First-principles data

According to DFT (r2SCAN), Zn₂AgZr₂ (space group P4/mbm) has a density of states at the Fermi energy of 0.63 per eV per atom.
According to r2SCAN+rVV10, Mg(ClO3)2·6H2O (space group P21/c) has a principal component of the electric field gradient at the magnesium site of -0.44 ×10²¹ V/m², a Mg-site field-gradient asymmetry parameter of 0.69, a magnitude of CQ(Mg) of 2.13 MHz, a Mg NQR frequency ν_NQR (highest line) of 0.593 MHz, a principal component of the electric field gradient at the chlorine site of -28.9 ×10²¹ V/m² and a Cl-site field-gradient asymmetry parameter of 0.02.
According to DFT (r2SCAN), Al₄Ga₅ (space group I4/mmm) has a nearest-neighbour Ga–Al distance of 2.83 angstrom.
At the DFT (r2SCAN) level, Ga₂Ca₃P₄ (space group C2/c) shows a mh* (13° from c*) of 0.22 m₀, a hole effective mass along [010] of 0.58 m₀ and a hole mass 13° off the a-axis of 0.62 m₀.
According to DFT (r2SCAN), FeRh₂Si (space group I4/mmm) has a real part ε1 of the complex permittivity for 633 nm light of 9.8 and an imaginary part of the relative permittivity at 633 nm of 19.
At the r2SCAN+U, scaled to measurement level, SrCa2O3 (space group P-3m1) shows a Mn²⁺ luminescence energy from r2SCAN+U of 2.10 eV.
According to r2SCAN+rVV10, Fr₂SiS₃ (space group C2/m) has an electron band mass of 1.40 m₀.
According to DFT (r2SCAN), PbTi3O7 (space group P21/m) has a VBM shift per unit temperature at 300 K excluding lattice expansion of 0.32 meV/K, a shift of the valence band top due to zero-point vibrations in a fixed cell of 245 meV and a VBM renormalization at 300 K without thermal expansion of 297 meV.